Q: What does DFT-r2SCAN give for nitratine (NaNO3) [R-3c, No. 167] (at p = 5 GPa)?
A: The change in volume is -10.45 %.

Task: estimate the DFT-PBEsol result for rutile IrO2 (at p = 12 GPa).
Answer: change in volume -3.690 %

Task: estimate the DFT-PBEsol result for InGaO3 II (at p = 3 GPa).
Answer: change in volume -1.530 %

Q: What does DFT-PBEsol give for AlBNP [P3m1, No. 156] (at p = 4 GPa)?
A: The change in volume is -2.200 %.

Task: estimate the DFT-PBEsol result for CdAs2O6 [P-31m, No. 162] (at p = 1.5 GPa).
Answer: change in volume -1.098 %

Task: estimate the DFT-r2SCAN result for tetragonal PtS (at p = 16 GPa).
Answer: change in volume -9.242 %

Q: What does DFT-PBEsol give for α-BeO (at p = 10 GPa)?
A: The change in volume is -4.128 %.

Q: What does DFT-PBEsol give for wurtzite ZnSe [P63mc, No. 186] (at p = 1 GPa)?
A: The change in volume is -1.449 %.

Task: estimate the DFT-r2SCAN result for Mg6Sb3As [R-3m, No. 166] (at p = 3 GPa).
Answer: change in volume -5.632 %

Task: estimate the DFT-PBEsol result for wurtzite CdS [P63mc, No. 186] (at p = 6 GPa).
Answer: change in volume -7.783 %

Q: What does DFT-PBEsol give for rutile SnO2 (at p = 1.5 GPa)?
A: The change in volume is -0.778 %.

Q: What does DFT-PBEsol give for Ti2AlN [P63/mmc, No. 194] (at p = 5 GPa)?
A: The change in volume is -2.803 %.

Q: What does DFT-PBEsol give for wurtzite InN [P63mc] (at 15 GPa)?
A: The change in volume is -8.584 %.

Task: estimate the DFT-PBEsol result for anatase TiO2 [I41/amd, No. 141] (at p = 3 GPa).
Answer: change in volume -1.632 %

Task: estimate the DFT-PBEsol result for Ruddlesden-Popper Ba2SnO4 (at p = 4.5 GPa).
Answer: change in volume -3.660 %

Task: estimate the PBE+D3(BJ) result for MoReSe4 [P-6m2] (at 1.5 GPa).
Answer: change in volume -2.586 %